Dy2ZnS4 (Pnma), interstitial H, in the growth that favours it most; r²SCAN with HSE06 band edges (remark: further charges may be stable); defect formation energy at the valence band maximum (q = +1): -0.26 eV; defect formation energy at the valence band maximum (q = -1): 3.73 eV
Ca$_2$HfO$_4$ (Pbam), interstitial Hf (Hf$_{\mathrm{i}}$); HSE06 (remark: further charges may be stable); E(0/+) - E$_{VBM}$: 5.13 eV; E$_{CBM}$ - E(0/+): 0.34 eV
Cl$_4$INaU (C2/m); r²SCAN+U; magnitude of m$_s$(U) with SOC: 1.77 Bohr magnetons; total spin moment (SOC included): 1.91 μB per formula unit
β-SnS (Cmcm); r²SCAN + SOC (remark: The undoped crystal's own electrons and holes change the coefficient by 10 μV/K or more up to 10¹⁸ per cm³ at 600 K and up to 10¹⁹ at 900 K, and the second set's often at heavier doping and lower temperature too. Those values hang on the gap, and on giving electrons and holes the same relaxation time. r2SCAN usually makes a gap too narrow. HSE06 gives these bands a gap of 0.55 eV); undoped a-axis Seebeck coefficient at 300 K: 454 uV/K; undoped a-axis Seebeck coefficient at 600 K: 278 uV/K; undoped a-axis Seebeck coefficient at 900 K: 211 uV/K; intrinsic Seebeck coefficient along the b axis at 300 K: -561 uV/K; intrinsic Seebeck coefficient along the b axis at 600 K: -379 uV/K; intrinsic Seebeck coefficient along the b axis at 900 K: -317 uV/K
CF$_2$Sc$_2$ (R-3m); r²SCAN+rVV10; incompressibility: 64 GPa
La$_3$O$_3$P (C2/m); HSE06; calculated band-gap energy: 1.88 eV
amorphous zirconium tantalum niobium oxide (Zr$_{0.61}$Ta$_{0.33}$Nb$_{0.06}$O$_{2.195}$); r²SCAN+rVV10 (remark: a learned potential made the glass; this method failed its lab check; its conductivities tend to be low); Allen-Feldman thermal conductivity at 300 K: 0.877 W/m·K; thermal diffusivity a (T = 300 K): 0.363 mm²/s
As$_2$Fe$_{12}$Ge$_3$ (R32); r²SCAN; per-atom electron population of the occupied Fe(3d) states: 6.7; mean energy of the filled iron 3d states measured from the Fermi level: -2.98 eV; per-atom electron population of the occupied Ge(4s) states: 1.5; mean energy of the filled germanium 4s states measured from the Fermi level: -9.89 eV; per-atom electron population of the occupied Ge(4p) states: 3.4; mean energy of the filled germanium 4p states measured from the Fermi level: -4.41 eV
InSc$_8$Zr$_2$ (C2/m); r²SCAN; mean atoms-in-molecules (AIM) charge on Sc: 0.81 e; mean atoms-in-molecules (AIM) charge on Zr: -1.95 e; mean atoms-in-molecules (AIM) charge on In: -2.39 e
Co4Zn (I4/m); r²SCAN; maximum local magnetic moment: 1.86 Bohr magnetons; μ_0M_s: 1.44 T; abs(P(E$_F$)): 54 %; FM stabilisation energy against the most favourable competing order: 160.5 meV per magnetic atom
N$_2$SrV (P2$_1$/c); r²SCAN; electron effective mass at 12° from the c axis: 0.99 m0; electron effective mass along [010]: 2.1 m0; electron effective mass at 12° from the normal to the bc plane: 2.2 m0
Ga$_{23}$MgRu$_8$ (Cm); r²SCAN; G: 59 GPa; elastic modulus (E): 152 GPa